Computed values

Task: estimate the WC result for face-centered cubic gold.
Answer: conventional cell volume (4 atoms) 68.45 Å³

Q: What does r2SCAN meta-GGA give for NiPdPt6 [P4/mmm]?
A: The volume of the conventional unit cell (Z = 1) is 118.0 Å³ and the volume per atom is 14.75 Å³.

Task: estimate the r2SCAN meta-GGA result for ZnMn2F6 [P42/mnm].
Answer: unit cell volume 225.7 Å³, number of atoms in the cell 18 and volume per atom 12.54 Å³

Task: estimate the r2SCAN meta-GGA result for 6H-ZnS [P63mc].
Answer: cell volume (Z = 6) 234.6 Å³

Task: estimate the r²SCAN+U result for LiCr2O4 [Fd-3m].
Answer: unit cell volume 552.7 Å³ and number of atoms in the cell 56

Task: estimate the r2SCAN meta-GGA result for hafnium silicate [Cmmm].
Answer: unit cell volume (12 atoms) 120.9 Å³

Q: What does GAM give for Pt5PbP [P4/mmm]?
A: The unit cell volume (Z = 1) is 116.3 Å³ and the volume per atom is 16.62 Å³.

Q: What does DFT (PBE) give for EuRu4B4 [P42/nmc]?
A: The conventional cell volume (Z = 2) is 213.8 Å³.

Q: What does r2SCAN meta-GGA give for LiRaAgAs2 [I-4m2]?
A: The volume of the conventional unit cell is 237.2 Å³, the number of formula units Z is 2 and the volume per atom is 23.72 Å³.

Task: estimate the vdW-DF3-opt1 result for TiRuTe [F-43m].
Answer: cell volume V 227.2 Å³ and number of atoms in the cell 12

Q: What does r²SCAN+rVV10 give for Cs3AuTe2 [R-3c]?
A: The unit-cell volume (hexagonal axes, 36 atoms) is 1824 Å³ and the volume per atom is 50.66 Å³.

Q: What does HSE06 hybrid DFT give for La2Pd2O5 [P42/m]?
A: The cell volume is 251.3 Å³ and the number of formula units Z is 2.

Q: What does DFT (PBEsol) give for A15 V3Ir [Pm-3n]?
A: The volume of the conventional unit cell is 106.4 Å³ and the number of atoms in the cell is 8.

Q: What does MACE-MPA-0 (machine-learned potential) give for FePt [P-6m2]?
A: The cell volume (Z = 1) is 28.37 Å³.

Task: estimate the vdW-DF2 result for trigonal selenium [P3_121] (remark: doubtful: it relaxed to a cell whose proportions differ from the given one's by over 8%).
Answer: unit-cell volume (3 atoms) 92.22 Å³

Task: estimate the DFT (PBEsol) result for In2PAs [R3m].
Answer: unit cell volume (hexagonal axes) 642.3 Å³ and number of formula units Z 6

Task: estimate the DFT (PBEsol) result for Si4C3Ge [Cm].
Answer: unit cell volume 201.1 Å³ and number of atoms in the cell 16

Q: What does Stillinger-Weber (force field) give for CdZnSSe [Pmm2]?
A: The cell volume V is 95.00 Å³ and the number of atoms in the cell is 4.

Task: estimate the SevenNet-0 (machine-learned potential) result for Pb2ZrSnO6 [Pmm2].
Answer: volume of the unit cell 147.5 Å³, number of atoms in the cell 10 and volume per atom 14.75 Å³

Q: What does PET-OMat-S (machine-learned potential) give for AlB2-type TaB2 [P6/mmm]?
A: The unit cell volume is 27.66 Å³, the number of formula units Z is 1 and the volume per atom is 9.221 Å³.

Task: estimate the r2SCAN meta-GGA result for BaZn2O3 [Immm].
Answer: conventional cell volume (Z = 2) 159.7 Å³

Q: What does r2SCAN meta-GGA give for Ti4Co7Si6 [Im-3m]?
A: The unit-cell volume (34 atoms) is 410.4 Å³.

Q: What does DFT (PBEsol) give for CsScCdF6 [P312]?
A: The unit cell volume (9 atoms) is 181.5 Å³.

Q: What does DFT (PBEsol) give for ScInF6 [R-3] (remark: doubtful)?
A: The volume of the conventional unit cell (hexagonal axes) is 388.4 Å³ and the number of atoms in the cell is 24.

Task: estimate the MACE-MPA-0 (machine-learned potential) result for GeAs2S2Te2 [I-4m2].
Answer: unit cell volume (Z = 2) 333.4 Å³

Q: What does SevenNet-0 (machine-learned potential) give for CaCe3Se4 [Cmmm]?
A: The volume of the unit cell (Z = 2) is 425.9 Å³ and the volume per atom is 26.62 Å³.

Q: What does PET-MAD-S 1.6 (machine-learned potential) give for InGaAl2O6 [Cm]?
A: The unit-cell volume is 206.4 Å³, the number of formula units Z is 2 and the volume per atom is 10.32 Å³.

Q: What does r2SCAN meta-GGA give for ThMnGe [P4/nmm]?
A: The conventional cell volume is 129.6 Å³, the number of atoms in the cell is 6 and the volume per atom is 21.60 Å³.

Task: estimate the DFT (PBE) result for 2H-copper gallium oxide.
Answer: volume of the conventional unit cell 90.99 Å³, number of atoms in the cell 8 and volume per atom 11.37 Å³

Task: estimate the DFT (PBEsol) result for CaGaGeH [P3m1].
Answer: cell volume V 67.65 Å³, number of formula units Z 1 and volume per atom 16.91 Å³

Q: What does DFT (PBE) give for SiSe2 [P63/mmc]?
A: The unit cell volume is 613.4 Å³, the number of formula units Z is 4 and the volume per atom is 51.12 Å³.

Task: estimate the DFT-LDA result for HgIn2Te4 [Aem2].
Answer: unit cell volume 946.5 Å³ and number of atoms in the cell 28